Calculated properties

Formula; Functional; Remark; VBM of the bottom layer relative to the top layer [eV]
PtTe2 on HfSe2; r²SCAN+rVV10 with HSE06 band edges; "unreliable, as it has next to no gap; this method failed a lab check: barrier for holes"; -1.187